Simulation summary

Task: estimate the PET-OMat-S (machine-learned potential) result for LiInO2 in R-3m.
Answer: unit cell volume (hexagonal axes) 135.0 Å³, number of formula units Z 3 and volume per atom 11.25 Å³

Task: estimate the DFT (r2SCAN) result for Al2ZnGeN4 in Pm.
Answer: unit cell volume (8 atoms) 87.28 Å³

Task: estimate the DFT-PBEsol result for TiNb3Al2C2 in P3m1.
Answer: unit cell volume 113.0 Å³, number of formula units Z 1 and volume per atom 14.12 Å³

Q: What does DFT (r2SCAN) give for Zr2Si3C2Ge3 in R3m?
A: The unit cell volume (hexagonal axes) is 543.9 Å³ and the number of formula units Z is 3.